hexagonal NiPd5 (space group No. 189) / MACE-MPA-0 (machine-learned potential) / unit-cell volume 89.15 Å³ / number of formula units Z 1
triclinic CsGeTaS5 (space group No. 2) / r²SCAN / unit cell volume (Z = 2) 441.0 Å³
cubic In4Sb3Bi (space group No. 215) / revTPSS / conventional cell volume 287.1 Å³ / number of formula units Z 1
orthorhombic LiNa3K8P4 (space group No. 44) / r²SCAN / volume of the unit cell 946.4 Å³ / number of formula units Z 2 / volume per atom 29.57 Å³
cubic CdMn3N (space group No. 221) / MS2 (remark: not the ground state) / unit cell volume (5 atoms) 64.42 Å³
hexagonal ReWS2Te2 (space group No. 187) / rev-vdW-DF2 / cell volume 129.8 Å³ / number of atoms in the cell 6
cubic AlTa (space group No. 221) / MACE-MPA-0 (machine-learned potential) / cell volume V (Z = 1) 34.09 Å³
tetragonal HgCs2S2 (space group No. 139) / r²SCAN / conventional cell volume 434.1 Å³ / number of formula units Z 2 / volume per atom 43.41 Å³
trigonal In2CuAg2Pt (space group No. 156) / SevenNet-0 (machine-learned potential) / unit cell volume (6 atoms) 107.7 Å³
orthorhombic GaHgSbTe (space group No. 31) / r2SCAN+rVV10 / unit-cell volume 249.8 Å³ / number of formula units Z 2 / volume per atom 31.22 Å³
hexagonal Cd4PdSr (space group No. 187) / r2SCAN+SOC / cell volume V (Z = 1) 140.4 Å³ / volume per atom 23.40 Å³
orthorhombic SnGeSi2O8 (space group No. 47) / MACE-MPA-0+D3(BJ) (machine-learned potential) / volume of the conventional unit cell 113.7 Å³ / number of formula units Z 1 / volume per atom 9.477 Å³
monoclinic SnZn (space group No. 12) / TM / unit cell volume (Z = 2) 82.21 Å³
monoclinic Ga2In2AsP2Sb (space group No. 3) / MACE-MPA-0 (machine-learned potential) / cell volume (8 atoms) 212.6 Å³
hexagonal MoS2 (molybdenum(IV) sulfide) (space group No. 194) / LDA / volume of the unit cell (Z = 2) 101.9 Å³ / volume per atom 16.99 Å³
Cu2ZnSnS4 (space group I-42m) / r²SCAN / conventional cell volume (Z = 2) 317.0 Å³
tetragonal Pt3NiNb8 (space group No. 107) / r²SCAN / unit-cell volume 403.9 Å³ / number of formula units Z 2
Cd4SbAsI2 (space group I-4) / HSE / cell volume (16 atoms) 583.2 Å³
tetragonal Ga4InP3As2 (space group No. 119) / GFN1-xTB (tight binding) / conventional cell volume (20 atoms) 470.2 Å³
rhombohedral Ir3Te8 / r²SCAN / unit-cell volume (hexagonal axes) 823.7 Å³ / number of formula units Z 3
B2SeS (space group P63mc) / r²SCAN / cell volume V 127.1 Å³ / number of formula units Z 2
SrMgAu2Sn2 (space group P-3m1) / HSE / volume of the unit cell 144.6 Å³ / number of formula units Z 1 / volume per atom 24.10 Å³
h-RuZrAs / r²SCAN / volume of the unit cell 147.7 Å³ / number of formula units Z 3 / volume per atom 16.41 Å³
L12 Mn3Sb (space group No. 221) / r²SCAN / cell volume V (4 atoms) 65.36 Å³
Y2N (space group I41/amd) / r²SCAN / unit cell volume (Z = 4) 250.3 Å³
tetragonal In2TeO6 (indium tellurate) (space group No. 136) / r²SCAN / conventional cell volume (Z = 2) 222.5 Å³ / volume per atom 12.36 Å³
Ag3Au3In2 (space group Pmm2) / optB88-vdW / unit cell volume 153.8 Å³ / number of formula units Z 1
rhombohedral Ti8C3N4 (space group No. 166) / r²SCAN / unit-cell volume (hexagonal axes, 45 atoms) 466.6 Å³ / volume per atom 10.37 Å³
BeCdO2 (space group P-4m2) / PBEsol+D3(BJ)-ATM / unit-cell volume (4 atoms) 41.88 Å³ / volume per atom 10.47 Å³
cubic In2MgN2F2 (space group No. 216) / SevenNet-0 (machine-learned potential) / conventional cell volume (Z = 8) 839.9 Å³
TlPd2Se3 (space group R-3m) / r2SCAN+rVV10 / volume of the unit cell (hexagonal axes) 839.2 Å³ / number of formula units Z 6
BiSb3Te6 (space group Cm) / vdW-DF2 / unit cell volume 787.3 Å³ / number of atoms in the cell 20 / volume per atom 39.37 Å³